TaTcIrAl in F-43m was studied in r²SCAN, where its heat of formation equals -0.83 eV/atom. cubic Li$_{2}$PtAl in F$\bar{4}$3m was studied in r²SCAN, where its heat of formation equals -0.73 eV/atom. orthorhombic LiIr$_{2}$Sn$_{2}$ in Pmmn was studied in r²SCAN, where its heat of formation equals -0.31 eV/atom. Within r²SCAN, monoclinic IrPdZn$_{4}$ in C2/m is found to have a heat of formation of -0.32 eV/atom.